Al<sub>3</sub>Ca<sub>3</sub>SbSi<sub>2</sub>O<sub>14</sub> (P321)
functional: DFT (r2SCAN)
lattice vibrational entropy at 50 K: 21 J/(mol K)
lattice vibrational entropy at 100 K: 87 J/(mol K)
lattice vibrational entropy at 200 K: 242 J/(mol K)
lattice vibrational entropy at 298 K: 380 J/(mol K)
lattice vibrational entropy at 600 K: 699 J/(mol K)
lattice vibrational entropy at 1000 K: 971 J/(mol K)

D022 Ni<sub>3</sub>V
functional: PBEsol+DMFT
Sommerfeld constant: 7.644 mJ/(mol K²)

SnMnO<sub>4</sub> (I-4m2)
functional: r²SCAN+U
lattice vibrational entropy at 100 K: 22.8 J/(mol K)
lattice vibrational entropy at 200 K: 66.6 J/(mol K)
lattice vibrational entropy at 298 K: 106.2 J/(mol K)
lattice vibrational entropy at 600 K: 194.4 J/(mol K)
lattice vibrational entropy at 1000 K: 266.4 J/(mol K)

Ta5AuS (F-43m)
functional: DFT (r2SCAN)
energy above the convex hull: 0.0 meV/atom
cohesive energy: 6.98 eV atom⁻¹
electronic DOS g(E<sub>F</sub>): 0.50 per eV per atom
bare Sommerfeld coefficient: 8.26 mJ/(mol K²)
mass density: 15.24 g/cm^3
formation enthalpy with spin-orbit coupling: -0.410 eV atom⁻¹

Co<sub>6</sub>FeTi (P4/mmm)
functional: DFT (r2SCAN)
energy above the convex hull: 85 meV/atom
cohesive energy: 4.79 eV atom⁻¹
electronic DOS g(E<sub>F</sub>): 0.59 per eV per atom
bare Sommerfeld coefficient: 11.20 mJ/(mol K²)
mass density: 8.34 g/cm^3

Hf2IrPt5 (Pbam)
functional: DFT (r2SCAN)
energy above the convex hull: 7 meV/atom
cohesive energy: 7.13 eV atom⁻¹
electronic DOS g(E<sub>F</sub>): 0.41 per eV per atom
bare Sommerfeld coefficient: 7.68 mJ/(mol K²)
mass density: 19.87 g/cm^3
formation enthalpy with spin-orbit coupling: -1.070 eV atom⁻¹

CoAu5Sn2 (Pm)
functional: PBEsol+DMFT
Sommerfeld constant: 17.616 mJ/(mol K²)

Rb2Sn2O3 (R-3m)
functional: DFT (r2SCAN)
lattice vibrational entropy at 50 K: 40.6 J/(mol K)
lattice vibrational entropy at 100 K: 101.5 J/(mol K)
lattice vibrational entropy at 200 K: 189.0 J/(mol K)
lattice vibrational entropy at 298 K: 248.5 J/(mol K)
lattice vibrational entropy at 600 K: 362.6 J/(mol K)
lattice vibrational entropy at 1000 K: 450.1 J/(mol K)